DFT results

Task: estimate the r2SCANh result for Ag3Al2Te4I (I-4m2).
Answer: magnetic moment per atom 0.0 μB/atom

Task: estimate the r2SCAN+rVV10 result for CsK2Zn3As3 (P63/mcm).
Answer: magnetic moment per atom 0.0 μB/atom

Task: estimate the r2SCAN result for ScTcBe2 intermetallic (Fm-3m).
Answer: magnetic moment per atom 0.0 μB/atom

Q: What does PBE give for Tm2Ir5B2 (R-3m) (remark: 4f moments left out)?
A: The magnetic moment per atom is 0.0 μB/atom.